DFT results

Within r²SCAN+rVV10, CuOsCl6 (space group C2/m, no. 12) is found to have a magnetic moment per formula unit of 0.00 μB.

Within r²SCAN+rVV10, Al2S3 (space group Cmc21) is found to have a net magnetic moment of 0.00 μB per formula unit.

Cu4MnS4 (space group I-42m, no. 121) was studied in r2SCAN, where its magnetic moment per formula unit equals 3.00 μB.

Mg3Ga2Se6 (space group R3) was studied in r²SCAN+U, where its total magnetic moment equals 0.00 μB per formula unit.

Within r2SCAN, Ti2Nb3S2 (space group I4/mmm, no. 139) is found to have a magnetic moment of 0.00 μB/formula unit.

Cu2VTe3 (space group P2_1/m, no. 11) was studied in rev-vdW-DF2 (remark: other calculations of this phase find no net moment), where its total magnetic moment equals 1.25 μB per formula unit.

Fe4CoNi2 (space group Fmm2, no. 42) was studied in PBEsol (remark: another spin order may be lower), where its net magnetic moment equals 12.73 μB per formula unit.

LiSc2HfO2N2 (space group Pmmm) was studied in r2SCAN, where its magnetic moment equals 0.00 μB per formula unit.